DFT results

Calculations on MgZnCdSSe2 (Cc) with HSE06 yield a density ρ of 4.368 g/cc, an average distance from each atom to its closest neighbor of 2.444 Å, a lattice parameter a of 12.39 Å, a b lattice parameter of 7.152 Å, a c lattice constant of 6.728 Å and a β (conventional cell) of 90.20 °.
Calculations on pyroxene NaGe2VO6 with r2SCAN+U yield a density ρ of 4.52 g/cc and a decomposition energy (negative if stable) of -21 meV atom⁻¹.
With r2SCAN, we obtain for hexagonal LiTa2B6 (P6/mmm) a density ρ of 9.06 g/cc, a decomposition energy (negative if stable) of -37 meV atom⁻¹, a cohesive energy (E_coh) of 6.72 eV per atom and an electronic density of states at the Fermi level N(EF) of 0.18 per eV per atom.
With r2SCAN, we obtain for monoclinic Mg2V3S5 (C2/m) a density ρ of 3.62 g/cc, a decomposition energy (negative if stable) of 42 meV atom⁻¹ and a cohesive energy (E_coh) of 4.64 eV per atom.
With r2SCAN, we obtain for trigonal Sc2TiN3 (P-3m1) a density ρ of 4.68 g/cc, a decomposition energy (negative if stable) of 1 meV atom⁻¹, a cohesive energy (E_coh) of 6.62 eV per atom and an electronic density of states at the Fermi level N(EF) of 0.22 per eV per atom.
Calculations on tetragonal Fe4Ni3PtSi16 (P-4m2) with r2SCAN yield a density ρ of 5.52 g/cc, a decomposition energy (negative if stable) of 40 meV atom⁻¹, a cohesive energy (E_coh) of 5.00 eV per atom and an electronic density of states at the Fermi level N(EF) of 0.35 per eV per atom.
With r2SCAN, we obtain for MgHfTi2C2 (P63/mmc) a density ρ of 6.06 g/cc, a decomposition energy (negative if stable) of 41 meV atom⁻¹, a cohesive energy (E_coh) of 6.16 eV per atom and an electronic density of states at the Fermi level N(EF) of 0.39 per eV per atom.
Calculations on Mg4Pd3CuGeSb3 (R3m) with r2SCAN+rVV10 yield a density ρ of 6.45 g/cc, a decomposition energy (negative if stable) of 22 meV atom⁻¹, a cohesive energy (E_coh) of 3.62 eV per atom and an electronic density of states at the Fermi level N(EF) of 0.38 per eV per atom.
With r2SCAN, we obtain for orthorhombic BaZn2S3 (Pmmm) a density ρ of 4.50 g/cc, a decomposition energy (negative if stable) of 223 meV atom⁻¹ and a cohesive energy (E_coh) of 3.56 eV per atom.
With r2SCAN+rVV10, we obtain for orthorhombic Ag2SeO4 (silver selenate) (Fddd) a density ρ of 6.12 g/cc, a decomposition energy (negative if stable) of -51 meV atom⁻¹ and a cohesive energy (E_coh) of 3.49 eV per atom.
Calculations on monoclinic Ca5Re2N6 (C2/c) with r2SCAN yield a density ρ of 5.37 g/cc, a decomposition energy (negative if stable) of 118 meV atom⁻¹ and a cohesive energy (E_coh) of 5.06 eV per atom.
With r2SCAN, we obtain for hexagonal Ni3InGa2 (P6/mmm) a density ρ of 7.96 g/cc, a decomposition energy (negative if stable) of 23 meV atom⁻¹, a cohesive energy (E_coh) of 3.99 eV per atom and an electronic density of states at the Fermi level N(EF) of 0.36 per eV per atom.
Calculations on hexagonal NaSrP (P-62m) with r2SCAN yield a density ρ of 3.09 g/cc, a decomposition energy (negative if stable) of -81 meV atom⁻¹ and a cohesive energy (E_coh) of 3.07 eV per atom.
With r2SCAN, we obtain for AcN (P63mc) a density ρ of 8.02 g/cc, a decomposition energy (negative if stable) of -173 meV atom⁻¹ and a cohesive energy (E_coh) of 5.45 eV per atom.
Calculations on tetragonal La2Ni2In (P4/mbm) with r2SCAN+rVV10 yield a density ρ of 7.65 g/cc, a decomposition energy (negative if stable) of 11 meV atom⁻¹, a cohesive energy (E_coh) of 4.62 eV per atom and an electronic density of states at the Fermi level N(EF) of 0.68 per eV per atom.
With PBEsol, we obtain for hexagonal Hf6FeGa2 (P-62m) a density ρ of 12.58 g/cc, a decomposition energy (negative if stable) of -7 meV atom⁻¹ and an electronic density of states at the Fermi level N(EF) of 1.08 per eV per atom.
Calculations on Al0.95Ta0.05O1.55 glass with r2SCAN+rVV10 (remark: a learned potential made the glass) yield a density ρ of 3.54 g/cc.
With r2SCAN+rVV10, we obtain for monoclinic InSnF3 (P21/m) (remark: elastically unstable) a density ρ of 5.27 g/cc.
Calculations on cubic Sr2Pd (Fm-3m) with PBEsol yield a density ρ of 4.700 g/cc, an average distance from each atom to its closest neighbor of 3.185 Å, a lattice parameter a of 7.356 Å and an avg. NN distance at the Pd site (8 neighbors) of 3.185 Å.
Calculations on cubic ordered Ti6ZnAl0.5Ga0.5 (Fm-3) with r2SCAN yield a density ρ of 5.142 g/cc, an average distance from each atom to its closest neighbor of 2.592 Å, a lattice parameter a of 10.12 Å, an average distance d_avg from Ga to the 12 nearest atoms of 2.826 Å and an average distance d_avg from Al to the 12 nearest atoms of 2.838 Å.
Calculations on FeNbO2F4 (P21/c) with r2SCAN+U+rVV10 yield a density ρ of 4.03 g/cc and a decomposition energy (negative if stable) of 10 meV atom⁻¹.
Calculations on monoclinic Ga7SbSe20 (Cm) with rev-vdW-DF2 yield a density ρ of 5.04 g/cc and a decomposition energy (negative if stable) of 48 meV atom⁻¹.
With r2SCAN+rVV10, we obtain for S10Sb17Se73 glass (remark: a learned potential made the glass) a density ρ of 4.47 g/cc.
With r2SCAN, we obtain for TaNbC2 (P63/mmc) a density ρ of 11.10 g/cc, a decomposition energy (negative if stable) of 66 meV atom⁻¹, a cohesive energy (E_coh) of 8.02 eV per atom and an electronic density of states at the Fermi level N(EF) of 0.22 per eV per atom.
Calculations on orthorhombic Ba5Nb2O10 (Cmc21) with r2SCAN yield a density ρ of 5.88 g/cc and a cohesive energy (E_coh) of 6.12 eV per atom.
With r2SCAN+D3(BJ), we obtain for monoclinic PoSe2 (C2/m) a density ρ of 6.932 g/cc, an average distance from each atom to its closest neighbor of 2.585 Å, a lattice parameter a of 8.012 Å, a b lattice parameter of 4.052 Å, a c lattice constant of 5.422 Å and a β (conventional cell) of 92.67 °.
With r2SCAN+rVV10, we obtain for trigonal BaCu2SnTe4 (P3121) a density ρ of 5.81 g/cc, a decomposition energy (negative if stable) of 37 meV atom⁻¹ and a cohesive energy (E_coh) of 3.61 eV per atom.
With r2SCAN, we obtain for Fe3Co3Pt2 (R-3m) a density ρ of 12.12 g/cc, a decomposition energy (negative if stable) of 92 meV atom⁻¹, a cohesive energy (E_coh) of 5.11 eV per atom and an electronic density of states at the Fermi level N(EF) of 0.62 per eV per atom.
With r2SCAN, we obtain for monoclinic LiGaTiGeO6 (Cm) a density ρ of 4.98 g/cc, a decomposition energy (negative if stable) of 37 meV atom⁻¹ and a cohesive energy (E_coh) of 5.41 eV per atom.
With r2SCAN+rVV10, we obtain for monoclinic ZrAs2Te (Pm) (remark: elastically unstable) a density ρ of 6.05 g/cc.
Calculations on monoclinic Pt3Hg2Zn2 (C2/m) with LDA yield a density ρ of 15.97 g/cc and an electronic density of states at the Fermi level N(EF) of 0.23 per eV per atom.
Calculations on monoclinic TcN2 (technetium dinitride) (P21/c) with r2SCAN yield a density ρ of 7.86 g/cc, a decomposition energy (negative if stable) of 205 meV atom⁻¹, a cohesive energy (E_coh) of 5.18 eV per atom and an electronic density of states at the Fermi level N(EF) of 0.10 per eV per atom.